Calculated properties

According to r2SCANh, skutterudite IrAs₃ has a cell volume V of 610.6 Å³ and a number of atoms in the cell of 32.
At the PET-MAD-S 1.6+D3(BJ) (machine-learned potential) level, CuBiSeCl₂ in Cmcm shows a cell volume V (Z = 4) of 448.4 Å³.
According to DFT (PBEsol), Ba₂HgS₂Br₂ in C2/m has a volume of the unit cell (14 atoms) of 508.4 Å³ and a volume per atom of 36.32 Å³.
According to r2SCAN+rVV10, GeSeS in I2₁2₁2₁ has a cell volume V of 302.4 Å³, a number of atoms in the cell of 12 and a volume per atom of 25.20 Å³.
At the r2SCAN+rVV10 level, C₅H₄O₂S₃ in P2₁/c shows a unit cell volume of 683.8 Å³ and a number of formula units Z of 4.
According to r2SCAN+U, Cu3FeRh4O9 in C2/m has a cell volume of 781.3 Å³, a number of formula units Z of 4 and a volume per atom of 11.49 Å³.
According to DFT (r2SCAN), tetragonal ZrO₂ has a cell volume V (6 atoms) of 67.81 Å³.
At the r2SCAN+rVV10 level, TlYP₂Se₆ in P2₁ shows a volume of the conventional unit cell of 518.2 Å³ and a number of formula units Z of 2.
At the DFT (r2SCAN) level, ZrGe₂O₆ in P-31m shows a volume of the unit cell of 94.05 Å³ and a number of atoms in the cell of 9.
According to DFT (PBEsol), FeCoGa in I4mm has a cell volume (Z = 2) of 69.22 Å³.
At the MS2 level, LiCO₃ in R-3c shows a cell volume (hexagonal axes) of 284.5 Å³ and a number of atoms in the cell of 30.
According to DFT (r2SCAN), Zr₃Ru₄Zn in R-3m has a unit-cell volume (hexagonal axes, Z = 3) of 390.7 Å³ and a volume per atom of 16.28 Å³.
At the DFT (PBE) level, Fe2P-type BaI₂ shows a conventional cell volume (9 atoms) of 391.8 Å³ and a volume per atom of 43.53 Å³.
According to EAM (force field), Co₁₀NiAg in P3m1 has a volume of the conventional unit cell of 140.2 Å³ and a number of formula units Z of 1.
At the DFT (PBEsol) level, Cd₂Si₂P₃As in C2 shows a unit cell volume of 344.7 Å³ and a number of formula units Z of 2.
According to PET-OMAD-S (machine-learned potential), B33 ZrNi in Cmcm has a cell volume V (Z = 4) of 129.1 Å³.
According to DFT (r2SCAN), KSb₂ in Fd-3m has a unit cell volume of 775.9 Å³ and a number of formula units Z of 8.
According to AM05, CrFeIr₂ in Pmmm (remark: doubtful: it relaxed to a cell whose proportions differ from the given one's by over 8%) has a unit cell volume of 50.37 Å³ and a number of formula units Z of 1.
At the PET-OMat-S (machine-learned potential) level, Au₂ZnSiTe₄ in I-4 shows a cell volume V of 482.2 Å³ and a number of formula units Z of 2.
According to hybrid DFT (HSE06), Pt₂Fe₅Pd in I4/mmm (remark: doubtful: it relaxed to a cell whose proportions differ from the given one's by over 8%) has a cell volume (Z = 2) of 225.3 Å³.
According to DFT (r2SCAN), zinc-blende GaAs in F-43m has a conventional cell volume (Z = 4) of 181.8 Å³ and a volume per atom of 22.73 Å³.
According to rev-vdW-DF2, hcp Ti has a cell volume V (2 atoms) of 33.90 Å³.
At the HISS level, LaRhAs in I4₁md shows a unit-cell volume (Z = 4) of 260.2 Å³.
According to DFT (PBEsol), cubic BaSnO3 in Pm-3m has a volume of the conventional unit cell of 70.18 Å³, a number of atoms in the cell of 5 and a volume per atom of 14.04 Å³.
At the r2SCAN+D3(BJ) level, CdZnSe₂ in P3m1 shows a cell volume V of 100.6 Å³ and a number of formula units Z of 1.
At the SevenNet-l3i5 (machine-learned potential) level, WReSn in I4/mmm shows a cell volume (Z = 4) of 227.9 Å³.
At the r2SCAN+rVV10 level, Cs₃Pr₂PmSe₆ in C2/m shows a conventional cell volume of 825.1 Å³ and a number of atoms in the cell of 24.
According to DFT (PBEsol), Ni₃Ga₂Se₂ in R-3m has a volume of the conventional unit cell (hexagonal axes) of 309.6 Å³, a number of formula units Z of 3 and a volume per atom of 14.74 Å³.
According to DFT (r2SCAN), Sc₄ZnAl₃ in R-3m has a volume of the conventional unit cell (hexagonal axes, 24 atoms) of 457.0 Å³ and a volume per atom of 19.04 Å³.
According to BEEF-vdW, LaPdInGa2 in I-4m2 has a conventional cell volume (10 atoms) of 218.4 Å³ and a volume per atom of 21.84 Å³.
At the PET-OMat-S (machine-learned potential) level, SrPdAgSi₂ in I-4m2 shows a cell volume (Z = 2) of 195.3 Å³ and a volume per atom of 19.53 Å³.
At the DFT (PBE) level, MgHf₂O₅ in Cmcm shows a cell volume V of 430.0 Å³ and a number of atoms in the cell of 32.